TiNbO4 (I-4m2) by PET-OMat-S (machine-learned potential) -> volume of the unit cell 154.4 Å³, number of formula units Z 2
TaNbCN (P-1) by SevenNet-l3i5 (machine-learned potential) -> volume of the unit cell 89.51 Å³, number of formula units Z 2
PtBr (R-3m) by r²SCAN+rVV10 -> volume of the unit cell (hexagonal axes, 12 atoms) 264.1 Å³
Ta3CN2 (Amm2) by PET-OMAD-S (machine-learned potential) -> volume of the unit cell 137.7 Å³, number of formula units Z 2
lutetium indium gallium nitride (LuIn2Ga2N5) (Imm2) by PET-MAD-S 1.6+D3(BJ) (machine-learned potential) -> volume of the unit cell (20 atoms) 276.4 Å³
YThAs2 (R-3m) by r²SCAN+rVV10 -> volume of the unit cell (hexagonal axes) 308.2 Å³, number of atoms in the cell 12
Zn2SeTe (P-4m2) by r2SCAN meta-GGA -> volume of the unit cell 101.4 Å³, number of formula units Z 1
inverse spinel iron orthotitanate (Imma) by optB88-vdW -> volume of the unit cell (28 atoms) 299.6 Å³
intermetallic Fe3IrCd (P4/mmm) by r2SCAN meta-GGA -> volume of the unit cell (Z = 2) 139.8 Å³
trigonal BaSi2 (P-3m1) by DFT (PBE) -> volume of the unit cell 76.60 Å³, number of atoms in the cell 3
indium aluminum phosphide (InAl4P5) (I-4) by HSE06 hybrid DFT -> volume of the unit cell 428.3 Å³, number of formula units Z 2
NaLiGeWN4 (I-4) by r2SCAN meta-GGA -> volume of the unit cell 203.7 Å³, number of formula units Z 2